First-principles data

Task: estimate the r2SCAN result for monoclinic ordered RhSn0.25Ge0.75 [#6].
Answer: energy above the convex hull 46 meV/atom, E_coh 5.09 eV per atom, D(EF) 0.48 per eV per atom, band-structure Sommerfeld coefficient γ_band 2.28 mJ/(mol K²), ρ 9.66 g cm⁻³ and heat of formation with spin-orbit effects included -0.506 eV per atom

Task: estimate the r2SCAN result for hexagonal Zr4InC2Te [#187].
Answer: energy above the convex hull 29 meV/atom, E_coh 6.25 eV per atom, D(EF) 0.19 per eV per atom, band-structure Sommerfeld coefficient γ_band 3.52 mJ/(mol K²), ρ 7.15 g cm⁻³ and heat of formation with spin-orbit effects included -0.919 eV per atom